{"compound": "CsFe₂P₄", "space_group": "I4/mmm", "method": "DFT-r2SCAN", "density [g/cm³]": 4.58, "energy above competing phases [meV/atom]": 299, "cohesive energy [eV/atom]": 3.57, "states at Fermi level [per eV per atom]": 0.47}
{"compound": "Ni₆Ge₂H", "space_group": "Fm-3m", "method": "DFT-r2SCAN", "interband ε2 (0.5 eV)": 8.7, "interband ε2 (0.75 eV)": 21, "interband ε2 (1 eV)": 39, "interband ε2 (1.25 eV)": 74, "interband ε2 (1.5 eV)": 51, "interband ε2 (2 eV)": 22}
{"compound": "hexagonal boron nitride", "system": "Mg-C pair (Mg_B–C_B)", "method": "DFT-HSE06", "binding energy (positive if they attract) (C_B(+1) + Mg_B(0) → C_B–Mg_B(+1)) [eV]": 1.02, "binding energy (positive if they attract) (C_B(+1) + Mg_B(-1) → C_B–Mg_B(0)) [eV]": 1.82}
{"compound": "PdGe₂(110) surface", "space_group": "Pnnm", "method": "r2SCAN+rVV10", "surface energy [J/m²]": 1.07}